Computed values

r2SCAN predicts that Hf3IrZn2 (P-3m1) has a Zn-site Vzz of 0.53 ×10²¹ V/m², a Zn quadrupolar asymmetry parameter ηQ of 0.00, a magnitude of the Zn quadrupole coupling constant of 1.58 MHz and a highest NQR transition frequency for Zn of 0.473 MHz.

r2SCAN gives CuSnF6 (P-1) a compression modulus of 28 GPa.

r2SCAN gives K4BiPu3O12 (I4/mmm) a net spin moment of 0.25 Bohr magnetons per atom.

HSE06 gives NaScTe2 (R-3m) an average volume per atom of 28.9 Å3/atom.

r2SCAN gives Cu2Cr3AsS8 (R-3m) an average volume per atom of 17.4 Å3/atom.

r²SCAN+U+rVV10 gives CsHg2MnBr8 (P-1) a valence band edge splitting ΔEv between spin channels of 0.21 eV and a width of the fully spin-polarized energy window above the CBM of 1.85 eV.

PET-OMat-S (machine-learned potential) predicts that Co3RhNi4Cu6 (Pm) has a polycrystalline transverse sound velocity of 2.805 km/s and a Debye temperature from elastic constants of 413.9 K.

HSE06 + SOC gives holes in Li2Si (R-3m) a thermopower S with 1e+18 carriers/cm³ at 600 K of -5 μV/K, a thermopower S with 1e+19 carriers/cm³ at 600 K of -5 μV/K, a thermopower S with 1e+20 carriers/cm³ at 600 K of -5 μV/K and a thermopower S with 1e+21 carriers/cm³ at 600 K of -6 μV/K.

r2SCAN gives Pd5AgP (P4/mmm) a superconducting transition temperature for μ* = 0.10 of 0.00 K and a superconducting transition temperature for μ* = 0.16 of 0.00 K.

r²SCAN + SOC gives electron carriers in BaSrMgAsP (Cmc21) a thermopower S with 1e+18 carriers/cm³ at 600 K of -497 μV/K, a thermopower S with 1e+19 carriers/cm³ at 600 K of -302 μV/K, a thermopower S with 1e+20 carriers/cm³ at 600 K of -130 μV/K and a thermopower S with 1e+21 carriers/cm³ at 600 K of -60 μV/K.

r²SCAN+rVV10 predicts that AlSiSe (R-3m) (T = 300 K) has a frequency at 50% cumulative lattice thermal conductivity for 100 nm grains of 101 cm^-1 and a frequency at 90% cumulative lattice thermal conductivity for 100 nm grains of 184 cm^-1.

r²SCAN+U predicts that langbeinite K2Ni2(SO4)3 has a maximum phonon wavenumber of 1243 cm^-1, an ωLO,max at Γ of 1243 cm^-1, an arithmetic mean of the phonon frequencies of 463 cm^-1, a ΘD from the first moment of the phonon DOS of 888 K, a widest gap in the phonon density of states of 368 cm^-1 and a zero-point energy of 86.1 meV per atom.